Computed values

HSE06 run on HfTa intermetallic (space group Pm-3m, no. 221), -2.25% biaxial strain in (001), no Poisson relaxation finished: DOS near E_F (about ±0.2 eV) = 1.545 states/eV per atom, mean Fermi velocity ⟨v_F⟩ = 4.884 10⁵ m/s, strain energy per atom = 15.74 meV/atom, half-trace of the in-plane stress tensor (compression negative) = -6.693 GPa
r2SCAN run on ScSeS (space group C2/m), at 300 K finished: phonon thermal conductivity (κ_ph) = 6.7 W m-1 K-1, isotopically pure lattice thermal conductivity = 6.8 W m-1 K-1, κ_ph with boundary scattering for 100 nm grains = 4.7 W m-1 K-1, lattice thermal diffusivity = 4.0 mm²/s, isochoric volumetric heat capacity = 1.68 MJ/(m³ K), anharmonic linewidth/frequency (heat-capacity-weighted, %) = 1.5
r2SCAN run on IrAu5Zn6 intermetallic (space group C2/m, no. 12) finished: average net Bader charge per Ir atom = -0.81 e, average net Bader charge per Au atom = -0.56 e, average net Bader charge per Zn atom = 0.60 e
r2SCAN run on Ti10Ge3Si3 (space group P-62m), Al substituting for Si, 1 in 6 finished: DOS near E_F (about ±0.4 eV) = 0.652 states/eV per atom